Compound & Space group & Method & Result \\
\hline
Ga₃PSb₂ & No. 156 & r2SCAN & unit-cell volume (Z = 2) 310.8 Å³ \\
Gd2Ru2Al & Cmce & r2SCAN & cell volume 407.0 Å³; number of atoms in the cell 20 \\
rock salt rubidium fluoride & No. 225 & PBEsol & cell volume V 176.2 Å³; number of formula units Z 4 \\
monoclinic gallium(III) oxide & - & AM05 & volume of the conventional unit cell 212.6 Å³; number of formula units Z 4 \\
As₃Se₄ & No. 166 & rVV10 & volume of the unit cell (hexagonal axes) 508.1 Å³; number of formula units Z 3 \\
C₁₂H₉NO₃S₂ & No. 2 & r2SCAN+rVV10 & unit cell volume (54 atoms) 552.4 Å³ \\
Si (silicon) & - & PBEsol & unit cell volume 160.3 Å³; number of atoms in the cell 8 \\
ZrSiC₂ & No. 156 & PBEsol & volume of the unit cell (4 atoms) 52.68 Å³ \\
wurtzite cadmium sulphide & - & r2SCAN & volume of the conventional unit cell (Z = 2) 101.6 Å³ \\
ZrAuZn₂ & No. 216 & vdW-DF3-opt1 & volume of the conventional unit cell (16 atoms) 266.6 Å³ \\
CoPtCu₂ & No. 47 & MACE-MPA-0 (machine-learned potential) & unit cell volume (Z = 1) 51.32 Å³ \\
As₄Te₅ & No. 11 & HSE06+D3 & unit cell volume 599.6 Å³; number of atoms in the cell 18; volume per atom 33.31 Å³ \\
InAlP2 & Pmn21 & r2SCAN & conventional cell volume (8 atoms) 183.8 Å³ \\
orthorhombic calcium bromide & - & PBE & conventional cell volume (6 atoms) 205.1 Å³ \\
CoSiP₂ & No. 5 & PBEsol & cell volume V 129.9 Å³; number of atoms in the cell 8 \\
RhVO₄ (rhodium vanadate) & No. 12 & r2SCAN+U & cell volume (Z = 8) 584.2 Å³ \\
Cu₁₂AlGe₃ & No. 229 & PET-OMAD-S (machine-learned potential) & unit cell volume (32 atoms) 389.3 Å³; volume per atom 12.16 Å³ \\
Ti₂PdP₂ & No. 194 & r2SCAN & volume of the unit cell (10 atoms) 154.3 Å³ \\
TiWO₅ & No. 107 & PW91 & cell volume 247.8 Å³; number of atoms in the cell 14 \\
Mg2V3O6 & C2/m & r2SCAN+rVV10 & cell volume V 214.9 Å³; number of atoms in the cell 22 \\
PdPtCuGe & F-43m & r2SCAN & cell volume 224.5 Å³; number of formula units Z 4 \\
Pd₂Cd₃ & No. 164 & HISS & cell volume V 99.44 Å³; number of formula units Z 1; volume per atom 19.89 Å³ \\
In₂ZrSe₃ & No. 11 & r2SCAN+rVV10 & volume of the unit cell 325.3 Å³; number of atoms in the cell 12 \\
perovskite strontium ferrate(IV) & - & HSE06 & volume of the unit cell 56.41 Å³; number of atoms in the cell 5 \\